{"compound": "intermetallic Zr6InAl", "space_group": "P4/mmm", "method": "r²SCAN", "spectral reflectance R(λ) at 450 nm [%]": 55, "spectral reflectance R(λ) at 550 nm [%]": 57, "spectral reflectance R(λ) at 633 nm [%]": 54, "spectral reflectance R(λ) at 650 nm [%]": 54}
{"compound": "Mg14SiBi", "space_group": "P-6m2", "method": "r²SCAN", "spectral reflectance R(λ) at 450 nm [%]": 83, "spectral reflectance R(λ) at 550 nm [%]": 84, "spectral reflectance R(λ) at 633 nm [%]": 82, "spectral reflectance R(λ) at 650 nm [%]": 82}
{"compound": "intermetallic V2CrRh", "space_group": "P4/mmm", "method": "r²SCAN", "spectral reflectance R(λ) at 450 nm [%]": 59, "spectral reflectance R(λ) at 550 nm [%]": 57, "spectral reflectance R(λ) at 633 nm [%]": 59, "spectral reflectance R(λ) at 650 nm [%]": 59}
{"compound": "SrAlSi", "space_group": "P-6m2", "method": "r²SCAN", "spectral reflectance R(λ) at 450 nm [%]": 41, "spectral reflectance R(λ) at 550 nm [%]": 38, "spectral reflectance R(λ) at 633 nm [%]": 29, "spectral reflectance R(λ) at 650 nm [%]": 27}
{"compound": "calcium nickel oxide Ca2NiO4", "space_group": "I4/mmm", "method": "r2SCAN+U", "spectral reflectance R(λ) at 450 nm [%]": 22, "spectral reflectance R(λ) at 550 nm [%]": 24, "spectral reflectance R(λ) at 633 nm [%]": 15, "spectral reflectance R(λ) at 650 nm [%]": 15}
{"compound": "Cu3SbSe4", "space_group": "I-42m", "method": "r²SCAN", "spectral reflectance R(λ) at 450 nm [%]": 34, "spectral reflectance R(λ) at 550 nm [%]": 31, "spectral reflectance R(λ) at 633 nm [%]": 31, "spectral reflectance R(λ) at 650 nm [%]": 31}
{"compound": "strontium iridium carbide Sr4Ir3C5", "space_group": "C2/m", "method": "r²SCAN", "spectral reflectance R(λ) at 450 nm [%]": 35, "spectral reflectance R(λ) at 550 nm [%]": 33, "spectral reflectance R(λ) at 633 nm [%]": 34, "spectral reflectance R(λ) at 650 nm [%]": 35}
{"compound": "Ti8C5O3", "space_group": "R-3m", "method": "r²SCAN", "spectral reflectance R(λ) at 450 nm [%]": 31, "spectral reflectance R(λ) at 550 nm [%]": 37, "spectral reflectance R(λ) at 633 nm [%]": 44, "spectral reflectance R(λ) at 650 nm [%]": 45}
{"compound": "lanthanum nickel silicide LaNi9Si4", "space_group": "I4/mcm", "method": "r²SCAN", "spectral reflectance R(λ) at 450 nm [%]": 45, "spectral reflectance R(λ) at 550 nm [%]": 50, "spectral reflectance R(λ) at 633 nm [%]": 51, "spectral reflectance R(λ) at 650 nm [%]": 51}
{"compound": "lanthanum magnesium germanide La3Mg4Ge4", "space_group": "Immm", "method": "r²SCAN", "spectral reflectance R(λ) at 450 nm [%]": 49, "spectral reflectance R(λ) at 550 nm [%]": 46, "spectral reflectance R(λ) at 633 nm [%]": 42, "spectral reflectance R(λ) at 650 nm [%]": 43}
{"compound": "intermetallic TaNb5Rh2", "space_group": "P-4m2", "method": "r²SCAN", "spectral reflectance R(λ) at 450 nm [%]": 65, "spectral reflectance R(λ) at 550 nm [%]": 67, "spectral reflectance R(λ) at 633 nm [%]": 65, "spectral reflectance R(λ) at 650 nm [%]": 66}
{"compound": "barium copper selenide BaCu2Se3", "space_group": "P21/m", "method": "r²SCAN", "spectral reflectance R(λ) at 450 nm [%]": 25, "spectral reflectance R(λ) at 550 nm [%]": 30, "spectral reflectance R(λ) at 633 nm [%]": 32, "spectral reflectance R(λ) at 650 nm [%]": 32}
{"compound": "LaMgCuAu", "space_group": "F-43m", "method": "r²SCAN", "spectral reflectance R(λ) at 450 nm [%]": 46, "spectral reflectance R(λ) at 550 nm [%]": 57, "spectral reflectance R(λ) at 633 nm [%]": 62, "spectral reflectance R(λ) at 650 nm [%]": 63}
{"compound": "intermetallic Fe3Co5", "space_group": "I4mm", "method": "r²SCAN", "spectral reflectance R(λ) at 450 nm [%]": 51, "spectral reflectance R(λ) at 550 nm [%]": 53, "spectral reflectance R(λ) at 633 nm [%]": 56, "spectral reflectance R(λ) at 650 nm [%]": 56}
{"compound": "PdAsS", "space_group": "P213", "method": "r²SCAN", "spectral reflectance R(λ) at 450 nm [%]": 44, "spectral reflectance R(λ) at 550 nm [%]": 36, "spectral reflectance R(λ) at 633 nm [%]": 45, "spectral reflectance R(λ) at 650 nm [%]": 46}
{"compound": "intermetallic CaCu2Al9", "space_group": "I41/amd", "method": "r²SCAN", "spectral reflectance R(λ) at 450 nm [%]": 75, "spectral reflectance R(λ) at 550 nm [%]": 77, "spectral reflectance R(λ) at 633 nm [%]": 79, "spectral reflectance R(λ) at 650 nm [%]": 80}
{"compound": "yttrium scandium rhodium silicide Y2ScRh5Si2", "space_group": "P4/mbm", "method": "r²SCAN", "spectral reflectance R(λ) at 450 nm [%]": 36, "spectral reflectance R(λ) at 550 nm [%]": 45, "spectral reflectance R(λ) at 633 nm [%]": 52, "spectral reflectance R(λ) at 650 nm [%]": 53}
{"compound": "strontium aluminum silicide SrAl3Si", "space_group": "I4mm", "method": "r²SCAN", "spectral reflectance R(λ) at 450 nm [%]": 58, "spectral reflectance R(λ) at 550 nm [%]": 59, "spectral reflectance R(λ) at 633 nm [%]": 55, "spectral reflectance R(λ) at 650 nm [%]": 55}
{"compound": "Y2Ir5GeB2", "space_group": "P4/mbm", "method": "r²SCAN", "spectral reflectance R(λ) at 450 nm [%]": 48, "spectral reflectance R(λ) at 550 nm [%]": 49, "spectral reflectance R(λ) at 633 nm [%]": 47, "spectral reflectance R(λ) at 650 nm [%]": 47}
{"compound": "Ag6ZnAl", "space_group": "P-6m2", "method": "r²SCAN", "spectral reflectance R(λ) at 450 nm [%]": 70, "spectral reflectance R(λ) at 550 nm [%]": 83, "spectral reflectance R(λ) at 633 nm [%]": 88, "spectral reflectance R(λ) at 650 nm [%]": 89}
{"compound": "zinc scandium telluride ZnSc2Te4", "space_group": "Fd-3m", "method": "r2SCAN+rVV10", "spectral reflectance R(λ) at 450 nm [%]": 30, "spectral reflectance R(λ) at 550 nm [%]": 40, "spectral reflectance R(λ) at 633 nm [%]": 41, "spectral reflectance R(λ) at 650 nm [%]": 41}
{"compound": "intermetallic SrMg3Al2", "space_group": "C2/m", "method": "r²SCAN", "spectral reflectance R(λ) at 450 nm [%]": 68, "spectral reflectance R(λ) at 550 nm [%]": 63, "spectral reflectance R(λ) at 633 nm [%]": 62, "spectral reflectance R(λ) at 650 nm [%]": 62}
{"compound": "NaPdPb", "space_group": "Fmmm", "method": "r²SCAN", "spectral reflectance R(λ) at 450 nm [%]": 52, "spectral reflectance R(λ) at 550 nm [%]": 56, "spectral reflectance R(λ) at 633 nm [%]": 59, "spectral reflectance R(λ) at 650 nm [%]": 59}
{"compound": "intermetallic MgHf2", "space_group": "I4/mmm", "method": "r²SCAN", "spectral reflectance R(λ) at 450 nm [%]": 53, "spectral reflectance R(λ) at 550 nm [%]": 57, "spectral reflectance R(λ) at 633 nm [%]": 56, "spectral reflectance R(λ) at 650 nm [%]": 56}